According to r²SCAN with spin–orbit coupling, p-type carriers in SnHgAg₂Te₂Se₂ (No. 42) (remark: The undoped crystal's own electrons and holes change the coefficient by 10 μV/K or more up to 10¹⁹ per cm³ at 300 K, up to 10²⁰ at 600 K and up to 10²⁰ at 900 K, and the second set's often at heavier doping and lower temperature too. Those values, of which some even have their sign reversed, hang on the overlap, and on giving electrons and holes the same relaxation time. r2SCAN can close a real gap. HSE06 gives these bands a gap of 0.12 eV) has a maximum PF/τ at room temperature with a Seebeck coefficient of at least 100 μV/K in magnitude of 6.2 ×10¹⁰ W/(m K² s).

At the DFT (r2SCAN) level, IrSc₃Y₃Si₂ (No. 189) shows an unscreened Drude plasma energy of 1.76 eV, a lowest principal unscreened plasma frequency of 1.51 eV, an energy of the lowest-lying plasmon of 14.25 eV, a fraction of incident sunlight absorbed by an opaque specimen of 49 %, a daylight transmission at 10 nm thickness of 35 % and a width of the photon-energy range with hyperbolic dispersion of 0.00 eV.

At the DFT (r2SCAN) level, MnRh6Sn (P4/mmm) shows a minimum Mn–Rh interatomic distance of 2.67 Å, a Rh–Rh nearest-neighbor distance of 2.67 Å and a minimum Rh–Sn interatomic distance of 2.74 Å.

At the DFT (r2SCAN) level, ZnBi₃Ba₄O₁₂ (No. 229) shows a Ba 5d partial density of states at the Fermi level per eV per Ba atom of 0.002, a Bi 6s partial density of states at the Fermi level per eV per Bi atom of 0.12, a Bi 6p partial density of states at the Fermi level per eV per Bi atom of 0.014, a Zn 3d partial density of states at the Fermi level per eV per Zn atom of 0.010 and an O 2p partial density of states at the Fermi level per eV per O atom of 0.069.

At the r²SCAN+rVV10 level, CaB₂O(OH)₆·2H₂O (No. 2) shows an elastic constant C11 of 118 GPa, an elastic constant C12 of 26.5 GPa, an elastic constant C13 of 24.8 GPa, an elastic constant C22 of 93.5 GPa, an elastic constant C23 of 31.1 GPa and an elastic constant C33 of 86.3 GPa.

At the r²SCAN+rVV10 level, HgGeBr₃ (No. 2) (spin polarisation off) shows a computed VBM–CBM gap of 2.18 eV.

At the DFT (r2SCAN) level, CrLaOSe₂ (No. 12) shows a formation energy of -2.16 eV per atom.

According to r²SCAN+rVV10, ScLa₃Se₄ (No. 65) has a shear modulus of 33.2 GPa, a Young's modulus (Y) of 87.2 GPa, a transverse contraction ratio of 0.31, a ρ of 6.17 g/cm3, a bulk modulus under hydrostatic loading of 77.8 GPa and a universal elastic anisotropy index of 4.2.

At the TM level, CdNi₄Hf (No. 216) shows a volume per atom of 13.0 Å^3/atom.

At the DFT (r2SCAN) level, SrPt(BO3)2 (R-3) (at 300 K) shows a lattice thermal conductivity along the a axis within a single 100 nm grain of 7.7 W/mK, a lattice contribution to the thermal conductivity along b within one grain of size 100 nm of 7.7 W/mK and a lattice contribution to the thermal conductivity along c within one grain of size 100 nm of 3.2 W/mK.

According to r²SCAN+rVV10 shifted to the HSE06 gap, MgHgSe2 (C2/m) has a long-wavelength refractive index of 2.70, an optical permittivity ε_opt of 7.30, an index of refraction at 589 nm of 3.05, a birefringence Δn at long wavelengths of 0.803, a double refraction for 589 nm light of 0.934 and an energy at which direct absorption first reaches 1 per micrometre of 2.19 eV.

According to r²SCAN with spin–orbit coupling, HfTi2Zn9 (R-3m) has a Ti orbital magnetic moment (spin quantization axis along c) of -0.012 μB.

At the PET-OMat-S (machine-learned potential) level, AlB2-type ScB₂ (biaxial ε_∥ = -0.8%, (0001) plane) shows a lowest zone-center optical phonon frequency (negative if imaginary) of 415.7 cm⁻¹.

According to hybrid DFT (HSE06), the (0 1 0) facet of CsUO₅SeCl (No. 14) (top layer a half-occupied layer of Cs, then O, Cl, 2 O, USe, O, O, O, O, USe, 2 O, Cl, O, 2 Cs and O, from the bulk band edges) has a surface ionization energy of 7.42 eV.

According to DFT (PBEsol), Ta₄N₂PAs (No. 187) (using the V₄N₂PAs cell parameters) has a DOS within ~0.2 eV of E_F of 0.446 states/eV per atom.

According to DFT (r2SCAN), DyCo2In (Pmma) has a largest local spin moment inside an atomic sphere, neglecting 4f moments of 1.90 μB and an energy of the lowest competing magnetic order relative to the lowest altermagnetic order of -232 meV per magnetic atom.